DFT results

According to r²SCAN, MnSc2PuO8 in Cmmm has a unit cell volume of 282.5 Å³, a number of formula units Z of 2 and a volume per atom of 11.77 Å³.
According to r²SCAN, YCuS2 in P3m1 has a unit cell volume of 81.00 Å³ and a number of atoms in the cell of 4.
According to GGA-PBEsol, NaBiTi2O6 (BNT) in Pmm2 (remark: doubtful: it relaxed to a cell whose proportions differ from the given one's by over 8%) has a unit cell volume of 121.4 Å³ and a number of atoms in the cell of 10.
At the GGA-PBE level, Ti3VGa4 in P4/mmm shows a unit cell volume (Z = 1) of 122.3 Å³.
According to HSE, ordered Mg0.8Zn0.2Se in I-4m2 has a unit cell volume (20 atoms) of 512.1 Å³ and a volume per atom of 25.61 Å³.
At the r²SCAN+rVV10 level, Lu3Zn2P3S2 in R3m shows a unit cell volume (hexagonal axes) of 613.8 Å³ and a number of formula units Z of 3.
At the SevenNet-0 (machine-learned potential) level, Sr3Ca3Pt3AgAu2 in C2 shows a unit cell volume (24 atoms) of 639.1 Å³ and a volume per atom of 26.63 Å³.
According to MACE-MPA-0 (machine-learned potential), K2TaNbO6 in R3m has a unit cell volume (hexagonal axes) of 402.2 Å³ and a number of formula units Z of 3.
According to r²SCAN+D3(BJ), C10H6S2 in P-1 has a unit cell volume of 399.8 Å³, a number of atoms in the cell of 36 and a volume per atom of 11.11 Å³.
According to PET-OMat-S (machine-learned potential), Ir3Co2 in R-3m has a unit cell volume (hexagonal axes, 15 atoms) of 198.7 Å³.
According to HSE, AuAg3 in I4/mmm has a unit cell volume of 141.1 Å³ and a number of formula units Z of 2.
According to vdW-DF-cx, ScCo2 in Fd-3m has a unit cell volume (24 atoms) of 313.2 Å³.
According to r²SCAN, Sr4Ta2O9 in P321 has a unit cell volume (15 atoms) of 224.8 Å³.
At the r²SCAN level, Fe3GaAs in P-6m2 shows a unit cell volume of 69.50 Å³ and a number of formula units Z of 1.
At the PET-MAD-S 1.6 (machine-learned potential) level, In3AlSb3As in Pmmm shows a unit cell volume of 205.5 Å³, a number of formula units Z of 1 and a volume per atom of 25.68 Å³.
At the r²SCAN+rVV10 level, ThPt2 in I4/mmm shows a unit cell volume of 249.6 Å³ and a number of formula units Z of 4.